Simulation summary

r²SCAN+U run on Ba₂Cr₃O₇Y [Pmmm, #47], at T = 300 K finished: phonon thermal conductivity in the a direction inside one 100 nm grain = 4.3 W/m-K, lattice contribution to the thermal conductivity along b within one grain of size 100 nm = 5.0 W/m-K, c-axis lattice thermal conductivity of a single 100 nm grain = 3.3 W/m-K
HSE06 with spin–orbit coupling run on Br₂Pd [C2/c, #15] finished: intrinsic thermopower along the most conductive direction at 900 K = -907 μV/K, 900 K undoped thermopower along the axis of second-highest σ = -763 μV/K, intrinsic thermopower along the third most conductive direction at 900 K = 560 μV/K
r²SCAN run on Al₃GeLa₂Pd₄ [P4̄m2, #115] finished: lanthanum 5d occupation number per atom = 2.1, lanthanum 5d band centre (filled states only, Fermi level at zero) = -2.41 eV, lanthanum 4f occupation number per atom = 0.2, lanthanum 4f band centre (filled states only, Fermi level at zero) = -1.91 eV, palladium 4d occupation number per atom = 9.3, palladium 4d band centre (filled states only, Fermi level at zero) = -3.66 eV
r²SCAN+U+rVV10 run on MnCl₂·H₂O [Pnma, #62], neutral V_Mn defect, Mn-rich regime finished: total moment difference (final − initial) = 7 Bohr magnetons
HSE run on LaPdSi [P6̄m2, #187] finished: lowest optical-branch frequency at the BZ center (negative for an imaginary mode) = 99.66 cm^-1
r²SCAN with spin–orbit coupling run on O₃Pb₂ [R3̄, #148], n-type conduction finished: Seebeck coefficient at 300 K and a carrier concentration of 1e+18 cm⁻³ = -539 μV/K, Seebeck coefficient at 300 K and a carrier concentration of 1e+19 cm⁻³ = -342 μV/K, Seebeck coefficient at 300 K and a carrier concentration of 1e+20 cm⁻³ = -158 μV/K, Seebeck coefficient at 300 K and a carrier concentration of 1e+21 cm⁻³ = -40 μV/K
r²SCAN+rVV10 run on tetragonal YSi₂(001) on top of NaErS₂(101̄4) finished: minimum interfacial distance = 2.73 Å, interface dipole = 1.02 eV
r²SCAN run on N₆Na₃Np₂Pa [C2/m, #12] finished: cell volume per atom = 15.2 A^3/atom
r²SCAN+rVV10 run on C₉H₁₂O₅ [P1̄, #2] finished: m_e* = 4.80 m_0
r²SCAN run on AgCuPdPt [R3m, #160] finished: absorption cross section per particle volume (C_abs/V) for a small sphere immersed in water, 400 to 700 nm = 18 μm²/μm³, absorption cross section per particle volume (C_abs/V) for a small sphere immersed in water, 700 to 1350 nm = 4.6 μm²/μm³
r²SCAN run on Mn₂N₃ [Cmc2₁, #36] finished: calculated density = 3.73 g/cm^3, signed distance to the hull of all other phases (positive above) = 497 meV per atom, cohesive energy (E_coh) = 4.14 eV atom⁻¹, N(E_F) = 0.31 per eV per atom
r²SCAN run on Mg₂Pt₃Sb₃Ta [Cc, #9] finished: distance between the nearest tantalum and platinum atoms = 2.59 Å, distance between the nearest platinum and antimony atoms = 2.70 Å, distance between the nearest magnesium and platinum atoms = 2.75 Å
r²SCAN run on (100)-oriented Al₁₈Mg₃Mo₂ surface [Fd3̄m, #227], terminated by 4 Al, with Al beneath finished: E_vac − E_F = 4.33 eV
HSE run on ZnGe₀.₇₅Si₀.₂₅As₂ [I4̄2d, #122], configurationally random alloy finished: band gap to the lowest conduction band at (0.5, 0.5, 0) on the Brillouin zone boundary = 1.45 eV
r²SCAN+SOC run on Nb3Te [Pm-3n] finished: electronic density of states near the Fermi level (within about 0.4 eV) = 0.497 states/eV per atom
r²SCAN+rVV10 run on BiLa₄SSe₂ [Imma, #74] finished: ρλ figure of merit along the worst transport axis = 30.1 ×10⁻¹⁶ Ω m²
r²SCAN run on AuNScY₂ [P4/mmm, #123] finished: ρλ figure of merit along the worst transport axis = 46.8 ×10⁻¹⁶ Ω m²
r²SCAN run on Na17Al5O16 [Cm] finished: mean Bader basin volume V_Bader of Na = 9.1 Å3, mean Bader basin volume V_Bader of Al = 3.5 Å3, mean Bader basin volume V_Bader of O = 20.7 Å3
r²SCAN run on Mo₂NbTi₂ [R3̄m, #166] finished: PDOS(E_F) of titanium 3d orbitals per eV per atom of Ti = 1.29, PDOS(E_F) of niobium 4d orbitals per eV per atom of Nb = 0.66, PDOS(E_F) of molybdenum 4d orbitals per eV per atom of Mo = 0.70
r²SCAN+rVV10 run on C₁₄H₁₉IN₂ [P1̄, #2] finished: distance between the nearest carbon and hydrogen atoms = 1.08 Å, distance between the nearest carbon and nitrogen atoms = 1.34 Å, distance between nearest carbon atoms = 1.36 Å, distance between the nearest hydrogen and iodine atoms = 2.85 Å
r²SCAN run on Y3Co2Cu [P4/mmm] finished: electronic density of states at the Fermi level N(E_F) = 0.51 per eV per atom
HSE run on Ba₄Bi₂S [C2/m, #12], neutral Sᵢ defect, relative to the pure elements, supercell of 28 atoms (remark: doubtful: it includes the strain energy of another functional's geometry) finished: energy of formation = -1.85 eV
r²SCAN+rVV10 run on C₁₃H₁₅ClN₂O₆ [P2₁, #4] finished: EFG V_zz (Cl) = 36.6 ×10²¹ V/m², EFG asymmetry (Cl) = 0.14, unsigned quadrupole coupling constant (QCC) of Cl = 72.4 MHz, highest zero-field quadrupole resonance frequency of the Cl nuclei = 36.3 MHz
r²SCAN run on ordered Na₀.₅Li₂.₅Sn₂ [R3m, #160] finished: interband imaginary permittivity ε″ at 0.5 eV = 66, interband imaginary permittivity ε″ at 0.75 eV = 36, interband imaginary permittivity ε″ at 1 eV = 13, interband imaginary permittivity ε″ at 1.25 eV = 12, interband imaginary permittivity ε″ at 1.5 eV = 13, interband imaginary permittivity ε″ at 2 eV = 14